crystal & space group & theory & remark & magnetic moment [μB/formula unit] \\
\hline
Sc2GeO5 & Pnma & HSE06 & - & 0.00 \\
YMnTe3 & Pnma & r2SCAN+rVV10 & - & 4.0 \\
Ni16Ge15Bi & Pm & r2SCAN & - & 0.00 \\
inverse spinel Fe3O4 & - & HSE06 & - & 14.0 \\
ScIrCoSi & F-43m, No. 216 & v2-sregTM & another spin order may be lower & 1.00 \\
NaSrP & P4/nmm, No. 129 & BEEF-vdW & - & 0.00 \\
USbBi & P4/nmm, No. 129 & r2SCAN & doubtful: the cells may be in different spin or electronic states, so their differences needn't come from the stated change; other calculations of this phase find no net moment & 2.12 \\
Sr3Fe2O5 & Immm, No. 71 & r2SCAN & - & 0.00 \\
Cu2HfRuS5 & C2, No. 5 & r2SCAN+rVV10 & - & 0.04 \\
TbMnO3 & Pnma & LDA & in its own antiferromagnetic order; 4f moments left out & 0.00 \\
Sr2PbO3 & Cm & r2SCAN & - & 0.00 \\
Ba2Pb2Ti3O10 & Fmm2 & r2SCAN & - & 0.00 \\
In7Ge3 & I4/mmm, No. 139 & r2SCAN & - & 0.00 \\
cubic SrFeO3 & - & PBEsol & - & 3.45 \\
MnCo4Ni3 & P-4m2 & PBEsol & another spin order may be lower & 11.56 \\
VCoSi & Pnma, No. 62 & r2SCAN & - & 0.00 \\